Calculated properties

formula	space group	functional	volume of the unit cell (Z = 1) [Å³]	volume per atom [Å³]
Cu$_{3}$Ba$_{2}$LuO$_{6}$	P4/mmm	PET-MAD-S 1.6 (machine-learned potential)	174.7	14.56